Calculated properties

* Zr2TaCu6 [P6/mmm]: r²SCAN R at λ = 450 nm 60 %, R at λ = 550 nm 63 %, R at λ = 633 nm 62 %, R at λ = 650 nm 61 %
* MgAl [P4/mmm]: r²SCAN R at λ = 450 nm 86 %, R at λ = 550 nm 85 %, R at λ = 633 nm 82 %, R at λ = 650 nm 80 %
* rhombohedral Al1 B1 Ba2 Pd6 [R-3m, no. 166]: r²SCAN R at λ = 450 nm 49 %, R at λ = 550 nm 49 %, R at λ = 633 nm 51 %, R at λ = 650 nm 49 %
* tetragonal Ca1 Ga1 Ge1 Pd2 [P4/nmm, no. 129]: r²SCAN R at λ = 450 nm 53 %, R at λ = 550 nm 68 %, R at λ = 633 nm 72 %, R at λ = 650 nm 73 %
* rhombohedral F2 Mn1 Te1 [R-3m, no. 166]: r2SCAN+U+rVV10 R at λ = 450 nm 50 %, R at λ = 550 nm 29 %, R at λ = 633 nm 63 %, R at λ = 650 nm 65 %
* SrRhZn3 [C2/m]: r²SCAN R at λ = 450 nm 53 %, R at λ = 550 nm 57 %, R at λ = 633 nm 61 %, R at λ = 650 nm 61 %
* Ta3S4 [P63/m]: r²SCAN R at λ = 450 nm 41 %, R at λ = 550 nm 40 %, R at λ = 633 nm 43 %, R at λ = 650 nm 44 %
* orthorhombic Bi2 Ca3 In1 N1 [Immm, no. 71]: r2SCAN+rVV10 R at λ = 450 nm 49 %, R at λ = 550 nm 40 %, R at λ = 633 nm 35 %, R at λ = 650 nm 35 %
* delta-NiIn [Pm-3m]: r²SCAN R at λ = 450 nm 32 %, R at λ = 550 nm 48 %, R at λ = 633 nm 44 %, R at λ = 650 nm 42 %
* CaAg3Au [I4mm]: r²SCAN R at λ = 450 nm 61 %, R at λ = 550 nm 72 %, R at λ = 633 nm 71 %, R at λ = 650 nm 69 %
* orthorhombic Cu1 Ga5 Ir6 [Cmmm, no. 65]: r²SCAN R at λ = 450 nm 45 %, R at λ = 550 nm 47 %, R at λ = 633 nm 49 %, R at λ = 650 nm 49 %
* monoclinic Au4 Ca3 P2 [C2/m, no. 12]: r²SCAN R at λ = 450 nm 46 %, R at λ = 550 nm 49 %, R at λ = 633 nm 47 %, R at λ = 650 nm 46 %
* tetragonal As2 Cu1 La2 O2 Pd1 [P-4m2, no. 115]: r²SCAN R at λ = 450 nm 34 %, R at λ = 550 nm 30 %, R at λ = 633 nm 23 %, R at λ = 650 nm 20 %
* monoclinic Ca3 Ni2 Sn3 [C2/m, no. 12]: r²SCAN R at λ = 450 nm 41 %, R at λ = 550 nm 49 %, R at λ = 633 nm 53 %, R at λ = 650 nm 55 %
* orthorhombic As2 Co1 Ni1 Pd2 [Ibam, no. 72]: r²SCAN R at λ = 450 nm 44 %, R at λ = 550 nm 46 %, R at λ = 633 nm 49 %, R at λ = 650 nm 49 %
* tetragonal Au2 Ba1 Si2 [P4/nmm, no. 129]: r²SCAN R at λ = 450 nm 49 %, R at λ = 550 nm 47 %, R at λ = 633 nm 52 %, R at λ = 650 nm 53 %
* monoclinic As1 Pt1 S4 [C2/m, no. 12]: r2SCAN+rVV10 R at λ = 450 nm 42 %, R at λ = 550 nm 37 %, R at λ = 633 nm 30 %, R at λ = 650 nm 30 %
* LaSc2Cu2Ga2 [R-3m]: r²SCAN R at λ = 450 nm 46 %, R at λ = 550 nm 50 %, R at λ = 633 nm 51 %, R at λ = 650 nm 51 %
* orthorhombic Ag3 Cl6 Li1 [Cmmm, no. 65]: r²SCAN R at λ = 450 nm 11 %, R at λ = 550 nm 12 %, R at λ = 633 nm 20 %, R at λ = 650 nm 20 %
* Ti5MnCo4 [P4/mmm]: r²SCAN R at λ = 450 nm 56 %, R at λ = 550 nm 52 %, R at λ = 633 nm 52 %, R at λ = 650 nm 51 %
* orthorhombic Cu1 Ni1 Rh1 Sc1 [Pmmm, no. 47]: r²SCAN R at λ = 450 nm 62 %, R at λ = 550 nm 61 %, R at λ = 633 nm 57 %, R at λ = 650 nm 57 %
* hexagonal Sc2 Sn3 Zn6 [P-62m, no. 189]: r²SCAN R at λ = 450 nm 65 %, R at λ = 550 nm 65 %, R at λ = 633 nm 66 %, R at λ = 650 nm 67 %
* hexagonal Al2 Ca1 Cu4 Sr1 [P-6m2, no. 187]: r²SCAN R at λ = 450 nm 59 %, R at λ = 550 nm 62 %, R at λ = 633 nm 63 %, R at λ = 650 nm 64 %
* orthorhombic Mo2 Nb2 Zr1 [Cmcm, no. 63]: r²SCAN R at λ = 450 nm 55 %, R at λ = 550 nm 59 %, R at λ = 633 nm 62 %, R at λ = 650 nm 62 %